Computed values

cobalt pentlandite (Co9S8) by r²SCAN -> conventional cell volume 919.4 Å³, number of formula units Z 4, volume per atom 13.52 Å³